We ran LDA on ZrSiC2 in P-6m2, No. 187 and found that its volume of the conventional unit cell is 51.76 Å³, its number of atoms in the cell is 4 and its volume per atom is 12.94 Å³. We ran GFN1-xTB (tight binding) on ZrTi3N4 in R-3m, No. 166 and found that its volume of the conventional unit cell (hexagonal axes, 24 atoms) is 226.6 Å³. We ran HSE06 on PtAuAgZn in P4mm, No. 99 and found that its unit cell volume is 63.83 Å³ and its number of atoms in the cell is 4. When Ga3Al2P4Sb in C2, No. 5 is calculated with GFN1-xTB (tight binding), the unit cell volume is 458.1 Å³ and the number of formula units Z is 2. When Cs4PtPdF12 in R-3m is calculated with PBE, the unit cell volume (hexagonal axes) is 1179 Å³ and the number of atoms in the cell is 54. We ran PBEsol on GaIn2N3 in Amm2, No. 38 and found that its unit-cell volume is 326.8 Å³, its number of formula units Z is 4 and its volume per atom is 13.61 Å³. When CrMo3C2N2 in P-6m2, No. 187 is calculated with PBEsol, the volume of the conventional unit cell is 76.19 Å³, the number of formula units Z is 1 and the volume per atom is 9.524 Å³. We ran SevenNet-l3i5 (machine-learned potential) on BaCaHf2O6 in Pm, No. 6 and found that its unit cell volume is 144.8 Å³ and its number of formula units Z is 1. When Rb2MnBr4 in I4/mmm, No. 139 is calculated with PBEsol (remark: not the ground state), the cell volume (Z = 2) is 466.4 Å³. When RbAlHf2O6 in P4/mmm, No. 123 is calculated with LDA, the cell volume V is 138.0 Å³, the number of atoms in the cell is 10 and the volume per atom is 13.80 Å³. We ran PET-OMat-S (machine-learned potential) on ZnSc3Ru2 in P4/mmm and found that its unit cell volume (6 atoms) is 104.9 Å³ and its volume per atom is 17.49 Å³. When K2HI in Pnma, No. 62 is calculated with r2SCAN+rVV10, the unit cell volume is 513.6 Å³, the number of atoms in the cell is 16 and the volume per atom is 32.10 Å³.